First-principles data

Compound; Space group; Case; Method; Remark; Result
Mg4SnSi; P4/mmm; -; HSE06; doubtful: it includes the strain energy of another functional's geometry; formation energy referenced to the Fm-3m phases of Mg2Si and Mg2Sn 20.33 meV/atom
ZrTaSi2; P4/mmm; -; PBEsol; -; "mean density of states in a window of roughly ±0.2 eV centred on EF 0.534 states/eV per atom; mean Fermi velocity ⟨vF⟩ 4.454 10⁵ m/s; Voigt–Reuss–Hill shear modulus 59.23 GPa; Young's modulus (Voigt–Reuss–Hill average) 156.3 GPa; second-order elastic constant C11 219.0 GPa; second-order elastic constant C12 169.9 GPa"
AgHg2SbF6; P-31m; -; r2SCAN+rVV10, from the optical spectrum; -; intraband plasma energy ħω_p 4.38 eV
KLaHf2O6; Amm2; under an applied pressure of 2 GPa; revTPSS; -; theoretical smallest direct gap 3.824 eV
K2BaO2; P-3m1; -; r2SCAN; -; V/N 21.2 A^3/atom
MnNi8Sb; P4/m; -; PBE; -; "crystal density 9.02 g/cm^3; decomposition energy ΔEd (compound minus competing phases) 36 meV/atom; cohesive energy 4.52 eV per atom; Fermi-level density of states 1.27 per eV per atom"
ZrNbN; P3m1; -; PBEsol; -; enthalpy of formation -1.15 eV per atom
α′-Ag3In; Pm-3m; -; PET-OMAD-S (machine-learned potential); without LO-TO splitting; highest phonon wavenumber at q = 0 (without LO–TO splitting) 157 cm^-1
GaAl2BN4; I-42m; (100) biaxial strain, ε∥ = +1.6%, ε⊥ = 0; revTPSS; -; theoretical band-gap energy 2.97 eV
NaHF(BF4); Cc; -; r2SCAN; -; enthalpy of formation -2.77 eV per atom
MnAlBO4; Pnma; -; r2SCAN+U; -; magnetic moment per atom 0.00 Bohr magnetons per atom
YCmBr6; R3; -; r2SCAN+rVV10; -; theoretical minimum direct band gap 3.78 eV